Simulation summary

NaIn(TeO3)2 (Pbca) / SCAN / calculated energy gap 3.5 eV